Task: estimate the DFT-r2SCAN result for Zr2MoPd (P4/mmm, no. 123).
Answer: maximum ρλ over the transport axes 11.1 ×10⁻¹⁶ Ω m²

Task: estimate the r2SCAN+rVV10 result for HgO2 (C2/m, no. 12).
Answer: calculated minimum direct energy gap 1.54 eV and calculated band gap with SOC 0.69 eV

Task: estimate the a learned potential result for Se85Si15 glass.
Answer: dens. 3.644 g/cm^3, total atom concentration 30.763 atoms/nm³ and mean coordination number 2.301

Task: estimate the r2SCAN+rVV10 result for Zn3BeTe4 (I-42m, no. 121).
Answer: formation energy from the elements -0.51 eV atom⁻¹

Task: estimate the DFT-PBEsol result for ZrCo2Al (P4/mmm) (P4/mmm order with 33% unlike pairs).
Answer: V/N 13.5 A^3/atom

Task: estimate the DFT-r2SCAN result for MgCd3O4 (P-43m).
Answer: phonon free energy at 50 K 54 meV per atom, phonon free energy at 100 K 50 meV per atom, phonon free energy at 200 K 36 meV per atom, phonon free energy at 298 K 14 meV per atom, phonon free energy at 600 K -92 meV per atom and phonon free energy at 1000 K -290 meV per atom

Q: What does DFT-r2SCAN give for CaMgZnAl (F-43m)?
A: The Ca 3d projected DOS at the Fermi level (states/eV per Ca atom) is 0.28, the Zn 3d projected DOS at the Fermi level (states/eV per Zn atom) is 0.005 and the Al 3p projected DOS at the Fermi level (states/eV per Al atom) is 0.40.

Task: estimate the r2SCAN+rVV10 result for C8H10CuN8O6 (P-1).
Answer: number of electrons in occupied 3d states per Cu atom 9.3, centre of gravity of the occupied Cu 3d states with respect to the top of the valence band -2.28 eV, number of electrons in occupied 2p states per C atom 2.5, centre of gravity of the occupied C 2p states with respect to the top of the valence band -5.57 eV, number of electrons in occupied 2p states per O atom 4.5 and centre of gravity of the occupied O 2p states with respect to the top of the valence band -3.95 eV

Task: estimate the DFT (LDA) result for Ti3Se5Te (P3m1, no. 156).
Answer: density of states within about 0.2 eV of the Fermi energy 0.385 states/eV per atom

Q: What does DFT-r2SCAN give for BaYB12 (P4/mmm, no. 123)?
A: The maximum ρλ over the transport axes is 43.1 ×10⁻¹⁶ Ω m².

Q: What does r2SCAN+rVV10 give for the (100) surface of C40H26K2O8 (C2/c) (ending in half a plane of KH over O)?
A: The surface energy per unit area is 0.65 J m⁻².

Task: estimate the r2SCAN+rVV10 result for Si0.48B0.17C0.24N0.11 glass (density 2.307 g/cm³) (remark: a learned potential made the glass).
Answer: minimum thermal conductivity κ_min at room temperature from the Cahill model 1.4 W/(m·K), Cahill-Pohl minimum thermal conductivity at high temperature 1.8 W/(m·K), longitudinal sound velocity 8.76 km s⁻¹ and transverse acoustic velocity 5.37 km s⁻¹